Computed values

I1 N1 Se1 Sn1 Th1 [#129]
functional: DFT-HSE06
unit-cell volume (10 atoms): 304.3 Å³

Hf4IrAu [P4/mmm]
functional: DFT-PBEsol
unit-cell volume: 114.6 Å³
number of atoms in the cell: 6

Be1 H2 Ni1 Ta4 [#97]
functional: DFT-r2SCAN
unit-cell volume: 191.4 Å³
number of atoms in the cell: 16

Ga1 P15 Tb16 [#229]
functional: DFT-r2SCAN
unit-cell volume (Z = 2): 1486 Å³

Ba1 Lu1 Mn2 O6 [#123]
functional: DFT-PBEsol
unit-cell volume (Z = 1): 111.3 Å³

Al3 In1 [#221]
functional: MACE-MPA-0 (machine-learned potential)
unit-cell volume: 75.36 Å³
number of formula units Z: 1
volume per atom: 18.84 Å³

Mo4 O15 Y2 [#14]
functional: BEEF-vdW
unit-cell volume: 712.7 Å³
number of formula units Z: 2
volume per atom: 16.97 Å³

Mo2 S2 Te4 W1 [#156]
functional: rev-vdW-DF2
unit-cell volume: 209.7 Å³
number of formula units Z: 1

Ni1 O4 V1 [#63]
functional: DFT-HSE06
unit-cell volume: 265.9 Å³
number of formula units Z: 4

Bi2 Fe1 Zr6 [#189]
functional: DFT-PBEsol
unit-cell volume: 192.5 Å³
number of formula units Z: 1

ScGaO3 [R3c]
functional: DFT-PBEsol
unit-cell volume (hexagonal axes): 317.2 Å³
number of formula units Z: 6
volume per atom: 10.57 Å³

In1 Sb1 Se2 Te1 [#160]
functional: DFT (LDA)
unit-cell volume (hexagonal axes, Z = 3): 393.8 Å³

Ba1 Be1 Br2 I4 K2 [#36]
functional: DFT-r2SCAN
unit-cell volume (Z = 4): 1645 Å³
volume per atom: 41.13 Å³

ScCo2Ga4 [R-3m]
functional: DFT-PBEsol
unit-cell volume (hexagonal axes): 300.2 Å³
number of formula units Z: 3

F8 Mn3 [#2]
functional: r²SCAN+U
unit-cell volume (Z = 1): 138.4 Å³

Co3 Ta2 [#43]
functional: DFT-PBEsol
unit-cell volume: 519.4 Å³
number of atoms in the cell: 40

Be1 Hg2 S1 Te2 [#156]
functional: PET-OMat-S (machine-learned potential)
unit-cell volume (6 atoms): 174.2 Å³

Li3VO4 (lithium orthovanadate) [#12]
functional: DFT-r2SCAN
unit-cell volume (Z = 2): 131.7 Å³

post-perovskite magnesium metagermanate [#63]
functional: LAK
unit-cell volume (Z = 4): 185.8 Å³

Zn2I2BrCl [Cmc21]
functional: DFT-HSE06
unit-cell volume (24 atoms): 883.2 Å³

NbBr4 (niobium tetrabromide) [#64]
functional: r²SCAN+rVV10
unit-cell volume: 1135 Å³
number of atoms in the cell: 40

In1 N4 Sr8 [#166]
functional: BLYP
unit-cell volume (hexagonal axes, Z = 3): 1242 Å³
volume per atom: 31.85 Å³

I-Cu2WS4 [I-42m]
functional: rev-vdW-DF2
unit-cell volume (Z = 2): 297.4 Å³

Ga1 N4 Sc3 [#123]
functional: DFT-r2SCAN
unit-cell volume: 87.70 Å³
number of formula units Z: 1